First-principles data

Within WC, Cu₂GaAlS₄ (I-4) is found to have a cell volume of 295.5 Å³ and a number of formula units Z of 2. Within HSE06 hybrid DFT, Li₂MgZnN₂ (P-4m2) is found to have a cell volume of 59.04 Å³ and a number of formula units Z of 1. Within DFT-LDA, Ga₄PBiSb₂ (I-4) is found to have a cell volume (16 atoms) of 418.3 Å³. Ta₆W₄CuRh (I4/mmm) was studied in PET-MAD-S 1.6 (machine-learned potential), where its cell volume (Z = 2) equals 393.1 Å³. In₄BAs₅ (Imm2) was studied in SevenNet-l3i5 (machine-learned potential), where its cell volume (Z = 2) equals 519.5 Å³. K₂PdF₄ (C2/m) was studied in r2SCAN meta-GGA, where its cell volume equals 240.2 Å³ and its number of atoms in the cell equals 14. Within HISS, ordered Mg₀.₂₅Cd₁.₇₅C (P-43m) is found to have a cell volume (12 atoms) of 188.5 Å³ and a volume per atom of 15.71 Å³. Within DFT-LDA, V8Pd (I4/mmm) is found to have a cell volume (Z = 2) of 229.4 Å³ and a volume per atom of 12.74 Å³. Within HSEsol, ZnY3N (Pm-3m) is found to have a cell volume of 105.9 Å³ and a number of formula units Z of 1. Within PET-OMat-S (machine-learned potential), SiGe₄C (P3m1) is found to have a cell volume (Z = 1) of 115.5 Å³ and a volume per atom of 19.25 Å³. TiWInC (P6₃mc) was studied in DFT (PBEsol), where its cell volume equals 114.6 Å³, its number of formula units Z equals 2 and its volume per atom equals 14.32 Å³. Sr₂TiTaO₆ (P4/mmm) was studied in vdW-DF-C09, where its cell volume equals 125.2 Å³ and its number of formula units Z equals 1. Within r2SCAN meta-GGA, Ba₂OI₂ (Ibam) is found to have a cell volume (Z = 4) of 730.2 Å³ and a volume per atom of 36.51 Å³. Ni₄Sn₅Ge₃ (P-43m) was studied in r2SCAN meta-GGA, where its cell volume equals 219.9 Å³, its number of formula units Z equals 1 and its volume per atom equals 18.32 Å³. Within DFT-LDA, hexagonal LaCl₃ is found to have a cell volume (8 atoms) of 198.3 Å³. Ba2Ta2Se2OF2 (I4/mmm) was studied in DFT-LDA, where its cell volume equals 330.6 Å³, its number of atoms in the cell equals 18 and its volume per atom equals 18.37 Å³. Pt₄Pd₅Ge₄ (I4/m) was studied in PET-OMat-S (machine-learned potential), where its cell volume (26 atoms) equals 407.2 Å³ and its volume per atom equals 15.66 Å³. Within BLYP, SnS (I4₁md) is found to have a cell volume of 228.7 Å³, a number of atoms in the cell of 8 and a volume per atom of 28.58 Å³. Within r2SCAN+D3(BJ), Rb₂PdS₂ (Immm) is found to have a cell volume of 258.3 Å³ and a number of atoms in the cell of 10. Within DFT (PBEsol), GaNbO₄ (C2/m) is found to have a cell volume (Z = 4) of 298.9 Å³. K₃B₉C₁₉N₄ (R3m) was studied in r2SCAN meta-GGA, where its cell volume (hexagonal axes, 105 atoms) equals 1303 Å³ and its volume per atom equals 12.41 Å³. MnFeIr4Ga8 (C2/m) was studied in DFT (PBEsol), where its cell volume equals 412.4 Å³, its number of atoms in the cell equals 28 and its volume per atom equals 14.73 Å³. KO4I (F-43m) was studied in DFT (PBE), where its cell volume equals 601.0 Å³, its number of atoms in the cell equals 24 and its volume per atom equals 25.04 Å³. Within vdW-DF3-opt2, NaAgS (P6₃/mmc) is found to have a cell volume of 121.1 Å³, a number of atoms in the cell of 6 and a volume per atom of 20.19 Å³.